| crystal | space group | theory | result |
|---|---|---|---|
| MgBe2F6 | C2/c | r²SCAN + SOC | valence-band spin splitting 0.00 meV; spin-splitting parameter α of the valence band 0.00 eV Å; SOC-induced conduction-band spin splitting 0.00 meV; conduction-band spin-splitting constant α 0.00 eV Å |
| RaSrAl4O8 | Imm2 | r²SCAN + SOC | valence-band spin splitting 1 meV; SOC-induced conduction-band spin splitting 0.00 meV |
| SrSnTe2 | R-3m | r²SCAN + SOC | valence-band spin splitting 0.00 meV; spin-splitting parameter α of the valence band 0.00 eV Å; SOC-induced conduction-band spin splitting 0.00 meV; conduction-band spin-splitting constant α 0.00 eV Å |
| Pb2SiSe4 | P21/c | r²SCAN + SOC | valence-band spin splitting 0.00 meV; spin-splitting parameter α of the valence band 0.00 eV Å; SOC-induced conduction-band spin splitting 0.00 meV; conduction-band spin-splitting constant α 0.00 eV Å |
| C14H8N2O4 | Pc | r²SCAN + SOC | valence-band spin splitting 0.00 meV; SOC-induced conduction-band spin splitting 0.00 meV |
| Rb2SiTe3O12 | R-3m | r²SCAN + SOC | valence-band spin splitting 0.00 meV; spin-splitting parameter α of the valence band 0.00 eV Å; SOC-induced conduction-band spin splitting 0.00 meV; conduction-band spin-splitting constant α 0.00 eV Å |
| Ca5BC4Cl3 | Cmcm | r²SCAN + SOC | valence-band spin splitting 0.00 meV; spin-splitting parameter α of the valence band 0.00 eV Å; SOC-induced conduction-band spin splitting 0.00 meV; conduction-band spin-splitting constant α 0.00 eV Å |
| Rb2NaLuBr6 | Fm-3m | r²SCAN + SOC | valence-band spin splitting 0.00 meV; spin-splitting parameter α of the valence band 0.00 eV Å; SOC-induced conduction-band spin splitting 0.00 meV; conduction-band spin-splitting constant α 0.00 eV Å |
| Ba6Sb3P | P21/c | r²SCAN + SOC | valence-band spin splitting 0.00 meV; spin-splitting parameter α of the valence band 0.00 eV Å; SOC-induced conduction-band spin splitting 0.00 meV; conduction-band spin-splitting constant α 0.00 eV Å |
| AuO(OH) | P-1 | r²SCAN + SOC | valence-band spin splitting 0.00 meV; spin-splitting parameter α of the valence band 0.00 eV Å; SOC-induced conduction-band spin splitting 0.00 meV; conduction-band spin-splitting constant α 0.00 eV Å |
| In3PS3 | Pmn21 | r²SCAN + SOC | valence-band spin splitting 0.00 meV; SOC-induced conduction-band spin splitting 0.00 meV |
| C3H11N6O3PS2 | P-1 | r²SCAN + SOC | valence-band spin splitting 0.00 meV; spin-splitting parameter α of the valence band 0.00 eV Å; SOC-induced conduction-band spin splitting 0.00 meV; conduction-band spin-splitting constant α 0.00 eV Å |
| Na2Sn2S3 | Cm | r²SCAN + SOC | valence-band spin splitting 0.00 meV; SOC-induced conduction-band spin splitting 4 meV |
| FrTl3Cl4 | Cmmm | r²SCAN + SOC | valence-band spin splitting 0.00 meV; spin-splitting parameter α of the valence band 0.00 eV Å; SOC-induced conduction-band spin splitting 0.00 meV; conduction-band spin-splitting constant α 0.00 eV Å |
| CsLiGa2H8 | R-3 | r²SCAN + SOC | valence-band spin splitting 0.00 meV; spin-splitting parameter α of the valence band 0.00 eV Å; SOC-induced conduction-band spin splitting 0.00 meV; conduction-band spin-splitting constant α 0.00 eV Å |
| K2AlBr5 | I4mm | r²SCAN + SOC | valence-band spin splitting 43 meV; spin-splitting parameter α of the valence band 0.23 eV Å; SOC-induced conduction-band spin splitting 0.00 meV |